Simulation summary

## ZnSnO2 (P4/nmm)
PET-MAD-S 1.6+D3(BJ) (machine-learned potential) results
volume of the conventional unit cell: 115.7 Å³
number of formula units Z: 2

## Zr-Pd-Ga compound ZrPd2Ga (P63/mmc, No. 194)
PET-MAD-S 1.6 (machine-learned potential) results
volume of the conventional unit cell: 136.0 Å³
number of formula units Z: 2